Simulation summary

NdIrGe [#62] was studied in r2SCAN meta-GGA, where its rise of the highest Raman-active line for 1% of linear compression equals 9.87 cm⁻¹.